Computed values

crystal  symmetry  case  functional  result
Ge2SiS4  P2_1/c  (010) surface, S termination above 2 S  r2SCAN+rVV10  displacement of surface sulfur atoms away from the middle of the slab 0.03 Å
Y3HfRh4  P4/mmm  (001) surface, a half-occupied layer of Y termination above Rh  r2SCAN meta-GGA  displacement of surface yttrium atoms away from the middle of the slab -0.30 Å
La4MnOS6  P63mc  (11-20) surface, ending in S over LaS and La2MnOS2  r2SCAN meta-GGA  displacement of surface sulfur atoms away from the middle of the slab -0.29 Å
Fe7Si  I4/mmm  (101) surface, a half-occupied layer of Si termination above Fe  r2SCAN meta-GGA  displacement of surface silicon atoms away from the middle of the slab -0.24 Å
Na3AlS3  P2_1/c  (001) surface, S termination above Na  r2SCAN meta-GGA  displacement of surface sulfur atoms away from the middle of the slab -0.09 Å
La3InO6  Cmc2_1  (010) surface, 2 O termination above O and 3 La  r2SCAN meta-GGA  displacement of surface oxygen atoms away from the middle of the slab -0.29 Å
Sr3Ti2O5F4  I4/mmm  (100) surface, ending in Sr3Ti2O5F4 over Sr3Ti2O5F4  r2SCAN meta-GGA  displacement of surface strontium atoms away from the middle of the slab -0.12 Å; displacement of surface oxygen atoms away from the middle of the slab -0.01 Å; displacement of surface titanium atoms away from the middle of the slab -0.17 Å
LaCrS3  Pnma  (100) surface, S termination above La  r2SCAN meta-GGA  displacement of surface sulfur atoms away from the middle of the slab 0.09 Å
HoZn3  Pnma  (101) surface, HoZn termination above Zn  r2SCAN meta-GGA  displacement of surface zinc atoms away from the middle of the slab 0.02 Å; displacement of surface holmium atoms away from the middle of the slab -0.20 Å
ScRhGe  Pnma  (101) surface, Ge termination above Sc  r2SCAN meta-GGA  displacement of surface germanium atoms away from the middle of the slab 0.02 Å
Ca2Rh3O8  C2/m  (31-1) surface, 2 O termination above Rh  r2SCAN meta-GGA  displacement of surface oxygen atoms away from the middle of the slab -0.04 Å
ZnGeAsP  I2_12_12_1  (001) surface, a half-occupied layer of As termination above ZnGe  r2SCAN meta-GGA  displacement of surface arsenic atoms away from the middle of the slab 0.10 Å
AuSeO3  P-1  (100) surface, O termination above Se and O  r2SCAN+rVV10  displacement of surface oxygen atoms away from the middle of the slab -0.83 Å
Ba2GaBiP  P2_1/m  (100) surface, P termination above Ba  r2SCAN+rVV10  displacement of surface phosphorus atoms away from the middle of the slab 0.12 Å
Mo3NiB3  Cmcm  (001) surface, a half-occupied layer of Ni termination above MoB  r2SCAN meta-GGA  displacement of surface nickel atoms away from the middle of the slab -0.12 Å
Ba3Sb4O  P2_1/c  (010) surface, BaSb termination above 2 Sb  r2SCAN+rVV10  displacement of surface antimony atoms away from the middle of the slab 0.15 Å; displacement of surface barium atoms away from the middle of the slab -0.20 Å